Simulation summary

According to DFT (LDA), B2 RhY in Pm-3m has a unit-cell volume (2 atoms) of 37.70 Å³.
According to DFT-PBEsol, SnPd₂Ag in F4̄3m, #216 has a unit-cell volume of 262.3 Å³ and a number of formula units Z of 4.
At the MACE-MPA-0 (machine-learned potential) level, Ti₄LaPbSrNaO₁₂ in P4̄2m, #111 shows a unit-cell volume of 242.6 Å³ and a number of atoms in the cell of 20.
At the DFT-r2SCAN level, AgPdZr in P6₃/mmc, #194 shows a unit-cell volume (6 atoms) of 108.5 Å³.
According to DFT-r2SCAN, SnFe₄Sb in P6̄2m, #189 has a unit-cell volume (Z = 3) of 332.5 Å³.
At the PET-OMat-S (machine-learned potential) level, Ga₂NiZr₆ in P6̄2m, #189 shows a unit-cell volume of 179.9 Å³, a number of atoms in the cell of 9 and a volume per atom of 19.98 Å³.
At the DFT-r2SCAN level, BeSr₂Ba₂O₅ in Immm, #71 shows a unit-cell volume (Z = 4) of 655.2 Å³.
At the rVV10 level, TiNiCuAl in P63mc shows a unit-cell volume of 111.5 Å³ and a number of atoms in the cell of 8.